formula; symmetry; functional; plasma frequency ratio (largest/intermediate)
orthorhombic Y7C3OI6; Pmma; r²SCAN+rVV10; 1.9
tetragonal Ca2NiCN3; P4/mbm; r²SCAN+rVV10; 11.7
monoclinic Y3CI4; C2/m; r²SCAN+rVV10; 6.4